Simulation summary

| Crystal | Symmetry | Theory | Result |
|---|---|---|---|
| TaW | I41/amd | EAM (force field) | unit cell volume 268.2 Å³; number of atoms in the cell 16 |
| Al8P4Sb3As | R3m, #160 | PET-OMAD-S (machine-learned potential) | unit-cell volume (hexagonal axes) 1140 Å³; number of formula units Z 3 |
| Ba2HfZrSi2O10 | P-1, #2 | DFT-HSE06 | unit cell volume (16 atoms) 228.8 Å³ |
| thorium(IV) nitride | R-3m, #166 | DFT-PBE | unit cell volume (hexagonal axes, Z = 3) 358.1 Å³ |
| Cu2GeSSe2 | Imm2, #44 | DFT-r2SCAN | unit cell volume (12 atoms) 245.4 Å³ |
| 2H delafossite InCuO2 | - | PET-MAD-S 1.6 (machine-learned potential) | unit cell volume (Z = 2) 109.2 Å³ |
| Ca2ZnNi2 | Immm, #71 | DFT-r2SCAN | volume of the unit cell 189.2 Å³; number of atoms in the cell 10 |
| face-centered cubic platinum | - | PET-OMAD-S (machine-learned potential) | cell volume 59.99 Å³; number of atoms in the cell 4; volume per atom 15.00 Å³ |
| Al2S2Se | I4_1md, #109 | DFT-PBEsol | conventional cell volume 478.8 Å³; number of formula units Z 4; volume per atom 23.94 Å³ |
| Co2Al2S5 | C2, #5 | r²SCAN+rVV10 | cell volume V (Z = 4) 708.5 Å³; volume per atom 19.68 Å³ |
| MnZnAs | P4/nmm, #129 | DFT-r2SCAN | volume of the conventional unit cell 96.72 Å³; number of atoms in the cell 6 |
| U2RhC2 | I4/mmm, #139 | DFT-r2SCAN | unit-cell volume (Z = 2) 152.1 Å³ |